Simulation summary

Task: estimate the DFT (r2SCAN) result for CuAl (Cmcm).
Answer: E_form -0.18 eV atom⁻¹
When CuAl (C2/m) is measured, the formation enthalpy is -9.5 kcal/mol (298 K).